Calculated properties

We ran r2SCAN meta-GGA on AgMnOTe [P4/nmm, No. 129] and found that its unscreened Drude plasma energy is 3.61 eV, its smallest principal Drude plasma energy ħω_p is 0.10 eV, its lowest plasmon frequency is 1.91 eV, its extent of the optically clear region above the plasmon energy is 0.08 eV, its solar absorptance of an opaque sample is 52 % and its T_vis of a 10 nm film is 75 %.